[r²SCAN+U] YCrF6 in Fm-3m: ΔEf = -3.73 eV atom⁻¹
[DFT-HSE06] monoclinic UBaRb2Te4 in P2/m, #10: theoretical energy band gap = 1.61 eV
[DFT-PBEsol] CaLaPTe in R3m, (11-20) surface, 6.5 Å film: surface electron affinity = 3.14 eV
[DFT-r2SCAN] trigonal SnNi2S3 in P-3m1, #164: ΔEf = -0.43 eV atom⁻¹
[DFT-r2SCAN] TcRh6Sn in P4/mmm: number of electrons in occupied 5p states per Sn atom = 2.6, occupied Sn 5p band centre relative to EF = -4.48 eV
[r²SCAN+rVV10] 2H-SnS2: G-modulus = 23 GPa, modulus of elasticity in tension = 56 GPa
[mBEEF] monoclinic Mg4Ba2Te5S in C2, #5: theoretical energy band gap = 1.47 eV
[DFT-r2SCAN] rhombohedral Rb3B12H12I in R-3m, #166: stiffness matrix element C11 = 26.0 GPa, stiffness matrix element C12 = 9.5 GPa, stiffness matrix element C13 = 10.2 GPa, stiffness matrix element C33 = 22.2 GPa, stiffness matrix element C44 = 12.9 GPa, stiffness matrix element C14 = 2.0 GPa